{"formula": "LaAl2C2", "sg": "P-3m1", "xc": "r2SCAN", "V/N [Å³ per atom]": 14.0}
{"formula": "Na3YF6", "sg": "R3", "xc": "r2SCAN", "remark": "without LO-TO splitting", "highest Γ-point phonon frequency [cm⁻¹]": 458}